GaGe2As in R3m by r2SCAN => enthalpy of formation -0.2 eV atom⁻¹